Calculated properties

monoclinic HfO2 [No. 14], fluorine–tin complex (F_O–Sn_Hf)
functional: DFT (r2SCAN)
lowest energy found relative to the nearest-neighbour configuration for defects 4.87 Å apart in charge state +1: 0.09 eV
lowest energy found relative to the nearest-neighbour configuration for defects 4.98 Å apart in charge state +1: 0.10 eV

monoclinic V7Ba8O22 [No. 12]
functional: r2SCAN+U
C44: 36.2 GPa
C55: 38.9 GPa
C66: 42.3 GPa
C15: 2.0 GPa
C25: -3.8 GPa
C35: -1.1 GPa

orthorhombic MoRbF6 [No. 71]
functional: r2SCAN+U
average Bader volume of Rb: 27.2 Å^3
average Bader volume of Mo: 8.9 Å^3
average Bader volume of F: 16.8 Å^3

orthorhombic ZnPtRhCa2(010) slab [No. 44], Ca termination above RhPtZn
functional: DFT (r2SCAN)
direction-averaged surface stress (tensile positive): 1.6 N/m

tetragonal CoSc2Mg(110) slab [No. 123], d_slab = 6.6 Å
functional: hybrid DFT (HSE06)
calculated E_gap: 0.0 eV

rhombohedral SnLa2CaO6 [No. 146]
functional: r2SCAN+rVV10
calculated E_gap: 4.6 eV

tetragonal In2AgSc [No. 123]
functional: DFT (r2SCAN)
bulk resistivity times mean free path along the axis where the product is largest: 12.3 ×10⁻¹⁶ Ω m²

Ti6NbRu5 [Immm]
functional: DFT (r2SCAN)
ΔE_f: -0.7 eV per atom